Crystal  Space group  Case  Functional  Remark  Formation energy (EF = Eg/2) [eV]
ScI3  R-3  interstitial Li, in the growth that favours it most  r²SCAN+rVV10 with HSE06 band edges  further charges may be stable  -0.83